crystal & space group & functional & result \\
\hline
rhombohedral Ga3Si5P2 & R3m, #160 & PBEsol, quasi-harmonic to first order & linear thermal expansivity α averaged from 300 K to 1000 K using the PBEsol functional 3.4 ppm/°C; direction-averaged linear CTE at 300 K from PBEsol 2.5 ppm/°C; mode-averaged Grüneisen parameter at 300 K calculated with the PBEsol functional 0.36; PBEsol thermal pressure coefficient at 300 K 0.62 MPa/K \\
hexagonal calcium silver phosphide (CaAgP) & P-62m, #189 & PBEsol, quasi-harmonic to first order & linear thermal expansivity α averaged from 300 K to 1000 K using the PBEsol functional 17.7 ppm/°C; direction-averaged linear CTE at 300 K from PBEsol 17.0 ppm/°C; mode-averaged Grüneisen parameter at 300 K calculated with the PBEsol functional 1.93 \\